DFT results

zincblende ZnTe / r²SCAN0 / calculated band gap: 3.3 eV; vs expt.: band gap = 2.26 eV (bulk)
dolomite-type CaB<sub>2</sub>SnO<sub>6</sub> / HSE06@PBE / calculated band gap: 5.8 eV
tetragonal ThAl<sub>4</sub>C<sub>4</sub> (thorium aluminum carbide) (I4/m, tetragonal) / r2SCAN / calculated band gap: 0.2 eV
tetragonal ScInN<sub>2</sub> (scandium indium nitride) (P-4m2, tetragonal), +2.4% strain applied along the [001] axis / PBE / calculated band gap: 1.1 eV